Computed values

With DFT (r2SCAN), we obtain for NaLi2Ba4AgB4S12 in P2_1 a crystal density of 3.23 g/cc, an energy above the lowest-energy combination of other phases of 32 meV atom⁻¹ and an E_coh of 4.51 eV/atom.

Calculations on La2SiO5 in P21/c with DFT (r2SCAN) yield a crystal density of 5.46 g/cc, an energy above the lowest-energy combination of other phases of -35 meV atom⁻¹ and an E_coh of 6.95 eV/atom.

Calculations on CuAgCdSiTe4 in I-4 with hybrid DFT (HSE06) yield a crystal density of 5.710 g/cc, an average nearest-neighbour interatomic distance of 2.616 angstrom, a length of lattice vector a of 6.260 angstrom, a unit cell dimension c of 12.20 angstrom and a mean distance between the cadmium site and the 4 closest atoms of 2.871 angstrom.

With DFT (PBEsol), we obtain for MnGe3SSe3 in Cm (remark: not the ground state) a crystal density of 5.548 g/cc, an average nearest-neighbour interatomic distance of 2.638 angstrom, a length of lattice vector a of 12.75 angstrom, a unit-cell parameter b of 3.854 angstrom, a unit cell dimension c of 6.701 angstrom and an angle between the a and c axes of the conventional cell of 99.98 deg.

With r2SCAN+rVV10, we obtain for GeAsSe glass (atomic ratio Ge:As:Se = 28:41:31) (remark: a learned potential made the glass) a volumetric mass density of 4.67 g/cc.

With r2SCAN+rVV10, we obtain for amorphous Ge46In16Se38 (remark: a learned potential made the glass) a mass per unit volume of 5.301 g/cc, an elastic modulus of 45.495 GPa, a mean coordination number ⟨r⟩ of 3.427, an average nearest-neighbor bond length of 2.572 angstrom and a formation energy relative to the pure elements of -0.165 eV/atom.

Calculations on Si–Al–O–N glass (22.9 at.% Si, 16.6 at.% Al, 40.6 at.% O and 20 at.% N) with a learned potential yield a density (d) of 2.742 g/cc, a total atom concentration of 81.804 atoms/nm³ and a cation coordination number (average) of 4.103.

With DFT (r2SCAN), we obtain for Nb5Ru4B in P2/m a crystal density of 9.81 g/cc, an energy above the lowest-energy combination of other phases of 41 meV atom⁻¹, an E_coh of 6.73 eV/atom and a density of states at the Fermi level of 0.64 per eV per atom.

With DFT (r2SCAN), we obtain for HfTiCuAl5 in Pmm2 a crystal density of 5.66 g/cc, an energy above the lowest-energy combination of other phases of 8 meV atom⁻¹, an E_coh of 4.55 eV/atom and a density of states at the Fermi level of 0.27 per eV per atom.

With r2SCAN+rVV10, we obtain for GaSi2Se in P-3m1 a crystal density of 3.80 g/cc.

Calculations on Y2Cu2MgS5 in Cmcm with r2SCAN+rVV10 yield a crystal density of 4.42 g/cc, an energy above the lowest-energy combination of other phases of 40 meV atom⁻¹ and an E_coh of 5.02 eV/atom.

Calculations on amorphous La52Al48 oxynitride with 29% N with r2SCAN+rVV10 (remark: a learned potential made the glass) yield a volumetric mass density of 5.12 g/cc.

Calculations on amorphous Hf56La44 oxide with r2SCAN+rVV10 (remark: a learned potential made the glass) yield a volumetric mass density of 7.92 g/cc.

Calculations on amorphous Hf54Ta38Si8 oxide with r2SCAN+rVV10 (remark: a learned potential made the glass) yield a mass per unit volume of 8.131 g/cc, an elastic modulus of 120.937 GPa, an avg. CN of cations of 5.894, an average nearest-neighbor bond length of 2.023 angstrom and a formation energy relative to the pure elements of -3.375 eV/atom.

Calculations on amorphous Co62Cr20Si18 with DFT (r2SCAN) (remark: a learned potential made the glass; some cells are partly ordered) yield a volumetric mass density of 7.54 g/cc.

With DFT (r2SCAN), we obtain for WON in P2_1/c a crystal density of 10.59 g/cc, an energy above the lowest-energy combination of other phases of 62 meV atom⁻¹ and an E_coh of 6.48 eV/atom.

With r2SCAN+rVV10, we obtain for Ta–La–O glass (20.1 at.% Ta, 11.8 at.% La and 68.1 at.% O) (remark: a learned potential made the glass) a volumetric mass density of 7.39 g/cc.

With r2SCAN+U, we obtain for Li7V2O6F3 in C2/m a crystal density of 3.34 g/cc and an energy above the lowest-energy combination of other phases of 23 meV atom⁻¹.

With r2SCAN+rVV10, we obtain for Si–Sr–O–N glass (38.3 at.% Si, 2.4 at.% Sr, 19.5 at.% O and 39.7 at.% N) (remark: a learned potential made the glass) a volumetric mass density of 2.92 g/cc.

With DFT (PBEsol), we obtain for Ti3As3Te in I-43m a crystal density of 6.20 g/cc, an energy above the lowest-energy combination of other phases of 104 meV atom⁻¹ and a density of states at the Fermi level of 0.61 per eV per atom.

Calculations on K3CuO2 in Ibam with r2SCAN+U yield a crystal density of 2.99 g/cc and an energy above the lowest-energy combination of other phases of 82 meV atom⁻¹.

With DFT (r2SCAN), we obtain for V4GeSiN2 in P-6m2 a crystal density of 5.96 g/cc.

Calculations on LaRhF6 in R-3 with DFT (PBEsol) yield a crystal density of 4.230 g/cc, an average nearest-neighbour interatomic distance of 2.011 angstrom, a length of lattice vector a of 5.710 angstrom, a unit cell dimension c of 14.84 angstrom and a mean distance between the lanthanum site and the 6 closest atoms of 2.314 angstrom.

Calculations on InGaTeO6 in P321 with DFT (r2SCAN) yield a crystal density of 6.71 g/cc, an energy above the lowest-energy combination of other phases of 18 meV atom⁻¹ and an E_coh of 4.34 eV/atom.

With r2SCAN+rVV10, we obtain for Ge2S3F2 in R3c a crystal density of 2.88 g/cc, an energy above the lowest-energy combination of other phases of 44 meV atom⁻¹ and an E_coh of 3.87 eV/atom.

Calculations on Ni3Pb2S2 in R-3m with DFT (r2SCAN) yield a crystal density of 8.69 g/cc, an energy above the lowest-energy combination of other phases of 7 meV atom⁻¹ and a density of states at the Fermi level of 0.46 per eV per atom. In experiments on Ni3Pb2S2 (R-3m), the density is 8.867 g/cm³ (shandite (β), 298 K, X-ray density).

Calculations on Ni20Sn3B6 in Fm-3m with DFT (r2SCAN) yield a crystal density of 8.95 g/cc, an energy above the lowest-energy combination of other phases of 11 meV atom⁻¹, an E_coh of 5.05 eV/atom and a density of states at the Fermi level of 0.66 per eV per atom.

Calculations on GePTeS glass (atomic ratio Ge:P:Te:S = 13:10:37:40) with r2SCAN+rVV10 (remark: a learned potential made the glass; the alloy has partly unmixed) yield a volumetric mass density of 3.95 g/cc.

Calculations on Si–P–O glass (31 at.% Si, 2 at.% P and 67 at.% O) with r2SCAN+rVV10 (remark: a learned potential made the glass) yield a volumetric mass density of 2.25 g/cc.

With DFT (r2SCAN), we obtain for Ga4OSe5 in P1 a crystal density of 4.76 g/cc, an energy above the lowest-energy combination of other phases of 71 meV atom⁻¹ and an E_coh of 3.55 eV/atom.

Calculations on CoAuS2 in R-3m with DFT (r2SCAN) yield a crystal density of 7.89 g/cc, an energy above the lowest-energy combination of other phases of -76 meV atom⁻¹ and an E_coh of 3.96 eV/atom.

Calculations on GeAsTeSe glass (atomic ratio Ge:As:Te:Se = 11:14:27:48) with r2SCAN+rVV10 (remark: a learned potential made the glass) yield a mass per unit volume of 4.693 g/cc, an elastic modulus of 14.895 GPa, a mean coordination number ⟨r⟩ of 2.377, an average nearest-neighbor bond length of 2.492 angstrom and a formation energy relative to the pure elements of -0.037 eV/atom.